At the PBE+D3(BJ) level, monoclinic TiMo2VTe8 (Pm) shows a unit cell volume (12 atoms) of 287.5 Å³.
At the r²SCAN level, tetragonal GdReO4I2 (I-4m2) shows a conventional cell volume of 401.0 Å³ and a number of atoms in the cell of 16.
At the DFT-LDA level, Sr2Zn (I4/mmm) shows a unit cell volume (6 atoms) of 201.0 Å³ and a volume per atom of 33.49 Å³.
At the GGA-PBEsol level, rhombohedral PdCo (R-3m) (remark: not the ground state) shows a volume of the conventional unit cell (hexagonal axes, Z = 3) of 76.45 Å³.
According to r2SCAN+rVV10, HfZr2Cl6 (Cm) has a volume of the conventional unit cell of 380.9 Å³, a number of atoms in the cell of 18 and a volume per atom of 21.16 Å³.
According to SevenNet-0 (machine-learned potential), trigonal W2MoTaN4 (P3m1) has a unit cell volume of 84.41 Å³, a number of formula units Z of 1 and a volume per atom of 10.55 Å³.
At the SevenNet-0 (machine-learned potential) level, CsClF6 (R-3) shows a unit cell volume (hexagonal axes, 24 atoms) of 436.5 Å³.
According to GGA-PBE, orthorhombic Sm3Co2Si3 (Cmcm) has a cell volume of 616.6 Å³, a number of atoms in the cell of 32 and a volume per atom of 19.27 Å³.